Within r2SCAN + spin-orbit coupling, YVPt6 (P4/mmm) is found to have an orbital magnetic moment of vanadium with spins along c of 0.065 μ_B and a m_orb(V) for M ∥ a of 0.033 μ_B. Within r2SCAN + spin-orbit coupling, Ti4Mn3Rh (Pmmm, no. 47) is found to have a m_orb(Rh) for M ∥ a of 0.010 μ_B and an orbital magnetic moment of rhodium with spins along the b axis of 0.010 μ_B. Within r2SCAN + spin-orbit coupling, MgTaCo2 (Fm-3m, no. 225) is found to have an orbital magnetic moment of cobalt with spins along c of 0.063 μ_B and a m_orb(Co) for M ∥ a of 0.058 μ_B. Within r2SCAN + spin-orbit coupling, Hf2Co2Zn3 (C2/m, no. 12) is found to have an orbital magnetic moment of cobalt with spins along the b axis of 0.052 μ_B.